Formula	Symmetry	Functional	Remark	Result
Zr6CoBi2	P-62m	r2SCAN	-	net moment 0.00 μB/formula unit
Cu2Zr	I4/mmm	PBE	-	total magnetic moment per formula unit 0.00 Bohr magnetons
HfTi2W	Fm-3m	r2SCAN	-	total magnetic moment 1.90 μB per formula unit
Li3AlH6	R-3	r2SCAN	-	magnetic moment per formula unit 0.00 μB
NiLiB	P6222	PBE	-	total spin moment 0.00 μB/formula unit
galena (lead sulphide)	Fm-3m	rev-vdW-DF2	-	total spin moment per formula unit 0.00 μB
GdSeF	P4/nmm	PBEsol	other calculations of this phase find no net moment	magnetic moment 7.00 μB/formula unit
W2Cr4Al3C3	C2/c	r2SCAN	-	net magnetic moment 0.00 μB per formula unit
CdBiO2Cl	P4mm	r2SCAN+D4	-	magnetic moment 0.00 μB per formula unit
In3Au3Ba	Pmmn	r2SCAN	-	net moment per formula unit 0.00 μB
VTa2O6	P42/mnm	r2SCAN	-	total magnetic moment 0.00 μB per formula unit
Mn2NaO4	P2/m	r2SCAN+U	the magnetic order is undecided	magnetic moment per formula unit 7.0 μB
L10 RhTi	-	revPBE+D3	-	magnetic moment 0.00 μB/formula unit
K2YUS4	P2/m	r2SCAN+rVV10	-	magnetic moment 3.00 μB per formula unit
Hg3Au4MgPr2	R-3m	r2SCAN	4f moments left out	net moment per formula unit 0.00 μB
V5O9	C2/c	r2SCAN	-	total magnetic moment per formula unit 7.0 Bohr magnetons
AgHg4Br5	Imm2	r2SCANh	-	magnetic moment 0.00 μB/formula unit
IrScSb	F-43m	r2SCAN	-	net moment per formula unit 0.00 μB
Sr2NiFeO6	I4/mmm	r2SCAN	-	net magnetic moment 4.29 μB per formula unit
IrRuMoO6	P-3m1	PBEsol	another spin order may be lower	total spin moment 1.85 μB/formula unit
Mn2K3Cl7	I4/mmm	r2SCAN	other calculations of this phase find no net moment	net moment 10.00 μB/formula unit
U2CrK2Se6	C2/m	r2SCAN+rVV10	-	total spin moment 8.00 μB per formula unit
Zn2Ir5B2As	P4/mbm	r2SCAN	-	net magnetic moment 0.00 μB/formula unit
Zn7GeS16H16	C2	r2SCAN	-	total magnetic moment per formula unit 0.00 Bohr magnetons